Simulation summary

compound, space group, theory, result
Br3CsK2, "Immm, orthorhombic", SevenNet-l3i5 (machine-learned potential), unit cell volume 507.8 Å³; number of formula units Z 2; volume per atom 42.31 Å³
Bi4SeTe5, C2/m, SevenNet-0+D3(BJ) (machine-learned potential), unit cell volume 651.7 Å³; number of formula units Z 2
vanadium pentafluoride, "P4/n, tetragonal", r2SCAN+D3(BJ), unit cell volume 154.6 Å³; number of atoms in the cell 12
GeSi, "Pmma, orthorhombic", PET-OMat-S (machine-learned potential), unit cell volume 87.78 Å³; number of formula units Z 2; volume per atom 21.95 Å³
fluorite-type SrCl2, Fm-3m, PBEsol, unit cell volume (12 atoms) 328.8 Å³
As4CdGe2Mg, "I-4, tetragonal", r2SCAN+rVV10, unit cell volume 394.4 Å³; number of atoms in the cell 16
Au2InSb, "Amm2, orthorhombic", r2SCAN, unit cell volume 175.4 Å³; number of formula units Z 2
AsCuSiZr, "P4/nmm, tetragonal", r2SCAN, unit cell volume (Z = 2) 129.5 Å³